SrCaHf$_{2}$O$_{6}$ (Imm2) by hybrid DFT (HSE06) → calculated minimum direct energy gap 5.76 eV, calculated SOC-corrected band gap 5.71 eV, calculated smallest same-k valence-to-conduction gap with SOC 5.71 eV
Cs$_{2}$NiVSe$_{4}$ (C2/c) by hybrid DFT (HSE06) → calculated minimum direct energy gap 1.97 eV
C$_{17}$H$_{38}$N$_{4}$O$_{3}$ (P1) by hybrid DFT (HSE06) → calculated minimum direct energy gap 5.78 eV, calculated SOC-corrected band gap 5.72 eV
GdHCl$_{2}$ (P6$_{3}$/mmc) by hybrid DFT (HSE06) → calculated minimum direct energy gap 5.34 eV
corundum-type Ga$_{2}$O$_{3}$ by hybrid DFT (HSE06) → calculated minimum direct energy gap 4.87 eV, calculated SOC-corrected band gap 4.63 eV [lab value: smallest direct gap 5.3 eV (α (corundum)), band gap 5.1 eV (α, corundum)]
C$_{31}$H$_{26}$N$_{2}$O$_{4}$S$_{2}$ (P1) by hybrid DFT (HSE06) → calculated minimum direct energy gap 1.70 eV, calculated SOC-corrected band gap 1.70 eV
CsKTlBi (F-43m) by hybrid DFT (HSE06) → calculated minimum direct energy gap 1.12 eV, calculated SOC-corrected band gap 0.00 eV
chalcopyrite ZnGeSb$_{2}$ by GW (G0W0@HSE06) → calculated minimum direct energy gap 0.67 eV, quasiparticle weight at the valence band maximum 0.77, QP weight at the CBM 0.77, calculated SOC-corrected band gap 0.49 eV, calculated smallest same-k valence-to-conduction gap with SOC 0.49 eV